{"compound": "Co7Ni2Cu", "space_group": "No. 156", "method": "DFT (r2SCAN)", "remark": "another spin order may be lower", "net moment [μB/formula unit]": 13.97}